At the r2SCAN + SOC level, conduction electrons in BaLaCuTeS₂ (Cmcm) shows a highest power factor over relaxation time (300 K) of 4.5 ×10¹⁰ W/(m K² s), a highest power factor over relaxation time (600 K) of 12 ×10¹⁰ W/(m K² s) and a highest power factor over relaxation time (900 K) of 20 ×10¹⁰ W/(m K² s).
According to HSE06 + SOC, conduction electrons in Mg₂(PO₄)Cl (Pna2₁) has a highest power factor over relaxation time (300 K) of 2.7 ×10¹⁰ W/(m K² s), a highest power factor over relaxation time (600 K) of 7.6 ×10¹⁰ W/(m K² s) and a highest power factor over relaxation time (900 K) of 14 ×10¹⁰ W/(m K² s).
According to r2SCAN + SOC, conduction electrons in C₃H₁₀CaCl₂N₂O₄ (P1̄) (remark: The electrons are so heavy that they may hop rather than move in bands, which the calculation assumes) has a highest power factor over relaxation time (300 K) of 4.2 ×10¹⁰ W/(m K² s), a highest power factor over relaxation time (600 K) of 5.3 ×10¹⁰ W/(m K² s) and a highest power factor over relaxation time (900 K) of 6.0 ×10¹⁰ W/(m K² s).
At the r2SCAN + SOC level, p-type conduction in CsAuSe₃ (C2/c) (remark: The undoped crystal's own electrons and holes change the coefficient by 10 μV/K or more up to 10¹⁸ per cm³ at 900 K, and the second set's often at heavier doping and lower temperature too. Those values hang on the gap, and on giving electrons and holes the same relaxation time. r2SCAN usually makes a gap too narrow. HSE06 gives these bands a gap of 1.71 eV) shows a highest power factor over relaxation time (with a coefficient of at least 100 microvolt per K, 300 K) of 6.3 ×10¹⁰ W/(m K² s).
At the r2SCAN + SOC level, p-type conduction in strontium orthoplumbate (Pbam) shows a highest power factor over relaxation time (300 K) of 12 ×10¹⁰ W/(m K² s), a highest power factor over relaxation time (600 K) of 23 ×10¹⁰ W/(m K² s) and a highest power factor over relaxation time (900 K) of 25 ×10¹⁰ W/(m K² s).
At the HSE06 + SOC level, p-type conduction in BBO (R3̄c) shows a highest power factor over relaxation time (300 K) of 13 ×10¹⁰ W/(m K² s), a highest power factor over relaxation time (600 K) of 12 ×10¹⁰ W/(m K² s) and a highest power factor over relaxation time (900 K) of 11 ×10¹⁰ W/(m K² s).
According to HSE06 + SOC, holes in cotunnite-type CaH2 (Pnma) has a highest power factor over relaxation time (300 K) of 14 ×10¹⁰ W/(m K² s), a highest power factor over relaxation time (600 K) of 33 ×10¹⁰ W/(m K² s) and a highest power factor over relaxation time (900 K) of 49 ×10¹⁰ W/(m K² s).
At the HSE06 + SOC level, conduction electrons in C₁₂H₈O₁₄Sr₂ (P1̄) (remark: The electrons are so heavy that they may hop rather than move in bands, which the calculation assumes) shows a highest power factor over relaxation time (300 K) of 5.7 ×10¹⁰ W/(m K² s), a highest power factor over relaxation time (600 K) of 4.1 ×10¹⁰ W/(m K² s) and a highest power factor over relaxation time (900 K) of 2.9 ×10¹⁰ W/(m K² s).
According to r2SCAN + SOC, conduction electrons in Cu₄CdZnSn₂S₈ (P4̄2m) (remark: The undoped crystal's own electrons and holes change the coefficient by 10 μV/K or more up to 10¹⁸ per cm³ at 600 K and up to 10¹⁹ at 900 K, and the second set's often at heavier doping and lower temperature too. Those values hang on the gap, and on giving electrons and holes the same relaxation time. r2SCAN usually makes a gap too narrow. HSE06 gives these bands a gap of 1.13 eV) has a highest power factor over relaxation time (with a coefficient of at least 100 microvolt per K, 300 K) of 1.1 ×10¹⁰ W/(m K² s), a highest power factor over relaxation time (with a coefficient of at least 100 microvolt per K, 600 K) of 3.3 ×10¹⁰ W/(m K² s) and a highest power factor over relaxation time (with a coefficient of at least 100 microvolt per K, 900 K) of 15 ×10¹⁰ W/(m K² s).
At the r2SCAN + SOC level, holes in Ba3CaSb2O9 (C2/c) (remark: The holes are so heavy that they may hop rather than move in bands, which the calculation assumes) shows a highest power factor over relaxation time (300 K) of 8.9 ×10¹⁰ W/(m K² s) and a highest power factor over relaxation time (600 K) of 12 ×10¹⁰ W/(m K² s).
At the r2SCAN + SOC level, conduction electrons in NaBaBi (P6̄2m) (remark: The undoped crystal's own electrons and holes change the coefficient by 10 μV/K or more up to 10¹⁸ per cm³ at 900 K, and the second set's often at heavier doping and lower temperature too. Those values hang on the gap, and on giving electrons and holes the same relaxation time. r2SCAN usually makes a gap too narrow. HSE06 gives these bands a gap of 0.47 eV) shows a highest power factor over relaxation time (300 K) of 3.9 ×10¹⁰ W/(m K² s), a highest power factor over relaxation time (600 K) of 11 ×10¹⁰ W/(m K² s) and a highest power factor over relaxation time (900 K) of 19 ×10¹⁰ W/(m K² s).
At the r2SCAN + SOC level, conduction electrons in SrTi(AsO₄)₂ (C2/m) shows a highest power factor over relaxation time (300 K) of 7.7 ×10¹⁰ W/(m K² s), a highest power factor over relaxation time (600 K) of 14 ×10¹⁰ W/(m K² s) and a highest power factor over relaxation time (900 K) of 19 ×10¹⁰ W/(m K² s).